DFT (r2SCAN) gives AgBiOS [Pcca] an energy above hull of 0.0 meV/atom, a cohesive energy of 3.46 eV/atom, a density of 8.35 g/cm³ and a formation energy with spin-orbit coupling of -0.604 eV/atom. DFT (r2SCAN) gives CaNb2O6 [Pbam] a calculated band gap of 3.16 eV. DFT (r2SCAN) predicts that ErSi/Si(001) has an interface energy of 1.04 J/m². DFT (PBEsol) gives BeCd2STe2 [I-4m2] a density of 5.392 g/cm³, a mean distance to the nearest neighbour of 2.506 Å, a lattice constant a of 4.189 Å, a lattice constant c of 18.29 Å and a mean distance from the Be site to its 4 nearest neighbours of 2.471 Å.